Calculated properties

| Crystal | Symmetry | System | Functional | Phonon frequency at which cumulative κ_lat reaches 50% of the total [1/cm] | Phonon frequency at which cumulative κ_lat reaches 90% of the total [1/cm] |
|---|---|---|---|---|---|
| SrGa4O7 | C2/c, #15 | 300 K | DFT-r2SCAN | 53 | 178 |